According to r2SCAN, ordered Ag2Ga2.5Al0.5 (P2/m, monoclinic) has a distance to the convex hull of 99 meV atom⁻¹, an E_coh of 2.86 eV/atom, a DOS at EF of 0.29 per eV per atom, a bare linear specific-heat coefficient γb of 3.35 mJ/(mol K²) and a D_calc of 7.80 g/cm^3.